Calculated properties

formula  symmetry  measured  theory  result
manganese metagermanate  Pnna, #52  -  r2SCAN+U  spontaneous magnetization 0.00 T; ferromagnetic stabilization energy relative to the lowest competing magnetic order -37.5 meV per magnetic atom
CuMnF4  P2/c, #13  -  r2SCAN+U  spontaneous magnetization 0.65 T; ferromagnetic stabilization energy relative to the lowest competing magnetic order -49 meV per magnetic atom
iron(III) oxide  P-31c, #163  Fe2O3 (γ, spinel, Fd-3m): saturation magnetisation = 0.52 T (293 K)  r2SCAN+U  spontaneous magnetization 0.00 T; ferromagnetic stabilization energy relative to the lowest competing magnetic order -261 meV per magnetic atom
Pb2AlOsO6  R-3  -  r2SCAN meta-GGA  spontaneous magnetization 0.00 T; ferromagnetic stabilization energy relative to the lowest competing magnetic order -83 meV per magnetic atom
Fe3O5  C2/c  -  r2SCAN+U  spontaneous magnetization 0.00 T
NiTcO3  R3  -  r2SCAN+U  spontaneous magnetization 0.00 T
inverse spinel copper ferrite  Imma, #74  CuFe2O4 (phase not stated): saturation magnetisation = 0.17 T (saturation)  r2SCAN+U  spontaneous magnetization 0.00 T
Cs2AgCuF6  Fm-3m, #225  -  r2SCAN+rVV10  spontaneous magnetization 0.00 T